Simulation summary

monoclinic RuGaC (P21/m); PBEsol; cell volume V (Z = 4): 147.6 Å³
cubic PbSiF6 (F-43m); PBE; conventional cell volume (32 atoms): 479.0 Å³
tetragonal MgGa3 (I4/mmm); r2SCAN; volume of the conventional unit cell: 142.9 Å³; number of formula units Z: 2; volume per atom: 17.86 Å³
K2NiCl4 (P4/mmm); r2SCAN; unit cell volume (7 atoms): 198.5 Å³
tetragonal Ga2PAs (P4/mmm); vdW-DF3-opt2; volume of the unit cell: 72.28 Å³; number of formula units Z: 1
monoclinic Nb4AsP3 (C2); PBEsol; unit cell volume: 255.0 Å³; number of formula units Z: 2
rhombohedral BiCrO3 (R32); MACE-MPA-0 (machine-learned potential); cell volume (hexagonal axes): 403.0 Å³; number of formula units Z: 6; volume per atom: 13.43 Å³
Ca2Hf2TiSn3O14 (Cc); r2SCAN; conventional cell volume (Z = 4): 1082 Å³
orthorhombic Ta3Au (Cmmm); LDA; unit cell volume (8 atoms): 135.8 Å³
InAl3PSb3 (R3m); OFR2; cell volume V (hexagonal axes): 674.7 Å³; number of formula units Z: 3; volume per atom: 28.11 Å³
tetragonal SrCa2SnTe4 (I4/mmm); r2SCAN; unit cell volume (16 atoms): 543.4 Å³; volume per atom: 33.96 Å³
C16H28CuN2O2 (C2/c); r2SCAN+D4; unit cell volume: 1704 Å³; number of formula units Z: 4; volume per atom: 8.693 Å³